{"compound": "Rh3Au/Ir(111) under +1.5% strain at 110 °C", "method": "RPBE adsorption energies and vibrations in a desorption rate by detailed balance", "T_desorption [K]": 445}